Computed values

Crystal, Symmetry, Theory, Remark, Result
VW3Se7Te, P3m1, r2SCAN+D3(BJ), another spin order may be lower, net magnetic moment 0.97 μB/formula unit
BaMn15S16, R-3m, HSE06, -, total magnetic moment 5.00 μB/formula unit